Calculated properties

[SevenNet-l3i5 (machine-learned potential)] GaScO3 (gallium scandium oxide) (C2/m): unit cell volume = 243.2 Å³, number of atoms in the cell = 20
[r2SCAN] Zr2Cu3Ga4 (Cmce): unit cell volume (36 atoms) = 554.4 Å³
[r2SCAN] Ga3N2P (P31m): unit cell volume = 168.2 Å³, number of atoms in the cell = 12
[PET-MAD-S 1.6 (machine-learned potential)] FrLi3S2 (francium lithium sulfide) (P-3m1): unit cell volume (Z = 1) = 201.0 Å³, volume per atom = 33.49 Å³
[PBEsol] CuGaSeS (Cc): unit cell volume = 316.7 Å³, number of formula units Z = 4
[r2SCAN] Li-Ir-Pd compound Li3IrPd2 (P-3m1): unit cell volume (Z = 1) = 81.12 Å³
[r2SCAN] P4N3Cl11 (P1): unit cell volume = 503.6 Å³, number of formula units Z = 1
[r2SCAN+U] YMoO3 (Pnma): unit cell volume = 247.4 Å³, number of formula units Z = 4
[r2SCAN] Ti3Ta3Si4 (Amm2): unit cell volume = 306.2 Å³, number of atoms in the cell = 20, volume per atom = 15.31 Å³
[r2SCAN] Ba-Sr-Ga compound BaSr2Ga3 (P-1): unit cell volume = 430.7 Å³, number of formula units Z = 2
[PET-MAD-S 1.6 (machine-learned potential)] NbMo2N3 (niobium molybdenum nitride) (P6322): unit cell volume (12 atoms) = 123.5 Å³, volume per atom = 10.29 Å³
[r2SCAN] NiSb3 (nickel antimonide) (Im-3): unit cell volume (Z = 8) = 775.7 Å³
[r2SCAN] Zr-Zn-Al compound ZrZnAl2 (Cmmm): unit cell volume (8 atoms) = 133.7 Å³
[MS0] Ru-Rh compound RuRh2 (I4/mmm): unit cell volume (Z = 2) = 81.01 Å³
[HSE06] calcium metatantalate (P4/mmm): unit cell volume (Z = 1) = 120.4 Å³, volume per atom = 13.38 Å³
[r2SCAN] La8Ru3Si12 (lanthanum ruthenium silicide) (P-6m2): unit cell volume (23 atoms) = 518.2 Å³